| crystal | space group | method | splitting of the top two valence bands [eV] |
|---|---|---|---|
| Bi₂PbF₈ | C2/m, #12 | DFT (r2SCAN) | 0.23 |